{"compound": "AlGa2O6V", "space_group": "C2/c", "system": "(001) slab, O termination above 2 O", "method": "r2SCAN+U", "calculated gap at face [eV]": 1.25}